We ran r²SCAN+rVV10 on Cu3Au(111) on C(0001) (graphite structure) (remark: this method failed its lab check) and found that its interfacial cleavage energy is 0.47 J m⁻², its work of adhesion (capped at twice the metal surface energy) is 0.47 J m⁻² and its wetting angle θ is 135 degrees. When BeTe (110) covered by BaO (100) is calculated with r²SCAN+rVV10, the work of separation (WoS) is 0.257 J m⁻², the smallest cross-interface atomic separation is 3.65 Å and the interfacial dipole is -0.345 eV. We ran r²SCAN+rVV10 on GaAs (100) covered by SiSe₂ (110), fit 2 and found that its work of separation (WoS) is 0.266 J m⁻², its smallest cross-interface atomic separation is 2.90 Å and its interfacial dipole is -1.10 eV. We ran r²SCAN+rVV10 on R-3 BaSnF6(10-10) on Fd-3m Si(100) and found that its work of separation (WoS) is 0.46 J m⁻², its smallest cross-interface atomic separation is 1.78 Å and its interfacial dipole is -0.98 eV. We ran r²SCAN+rVV10 on hexagonal MoTe₂ (0001) covered by ZnO (101̄0) and found that its work of separation (WoS) is 0.54 J m⁻², its smallest cross-interface atomic separation is 3.02 Å and its interfacial dipole is 0.51 eV. We ran r²SCAN+rVV10 on Ba₅Sb₄ (100) covered by NaCl (100) and found that its work of separation (WoS) is 0.356 J m⁻², its smallest cross-interface atomic separation is 3.15 Å and its interfacial dipole is -1.47 eV. We ran r²SCAN+rVV10 on Ama2 Sr2SnS4(100) on Fm-3m PbSe(110) and found that its work of separation (WoS) is 0.602 J m⁻², its smallest cross-interface atomic separation is 2.87 Å and its interfacial dipole is -0.725 eV. When Pnma Ni2Si(101) on P6/mmm VB2(10-11) is calculated with r²SCAN+rVV10, the work of separation (WoS) is 3.46 J m⁻², the smallest cross-interface atomic separation is 1.98 Å and the Φ(Ni₂Si) − Φ(VB₂) is 0.25 eV. We ran r²SCAN+rVV10 on RbI (110) covered by NiSi₂ (110), fit 3 (remark: this method failed a lab check: work of separation) and found that its work of separation (WoS) is 0.388 J m⁻². We ran r²SCAN+rVV10 on a film of TiAl (101) on TaN-terminated Ta₂N (112̄1) (remark: this method failed its lab check) and found that its interfacial cleavage energy is 3.71 J m⁻², its work of adhesion (capped at twice the metal surface energy) is 3.71 J m⁻² and its wetting angle θ is 36 degrees. We ran r²SCAN+rVV10 on AlB₂ (101̄1) covered by Li (110), fit 3 and found that its work of separation (WoS) is 1.79 J m⁻², its smallest cross-interface atomic separation is 2.22 Å and its Φ(Li) − Φ(AlB₂) is -1.12 eV. We ran r²SCAN+rVV10 on InP (110) covered by Ca₄As₂O (001) and found that its work of separation (WoS) is 0.631 J m⁻², its smallest cross-interface atomic separation is 2.71 Å and its interfacial dipole is -1.43 eV. When LaMg₂ (110) covered by Ni₃S₂ (101̄1), fit 4 is calculated with r²SCAN+rVV10, the work of separation (WoS) is 2.32 J m⁻², the smallest cross-interface atomic separation is 2.43 Å and the Φ(Ni₃S₂) − Φ(LaMg₂) is 1.21 eV. When a film of Ta (110) on Sr-terminated SrZrO₃ (101) is calculated with r²SCAN+rVV10 (remark: this method failed a lab check: a work of adhesion's change between two substrates), the interfacial cleavage energy is 1.43 J m⁻², the work of adhesion (capped at twice the metal surface energy) is 1.43 J m⁻² and the wetting angle θ is 120 degrees. When CaMg₂As₂ (0001) covered by Co₂Si (101) is calculated with r²SCAN+rVV10 (remark: this method failed a lab check: work of separation), the work of separation (WoS) is 1.88 J m⁻². When NaCl (100) covered by Ag (100) is calculated with r²SCAN+rVV10 (remark: this method failed a lab check: work of separation), the work of separation (WoS) is 0.383 J m⁻².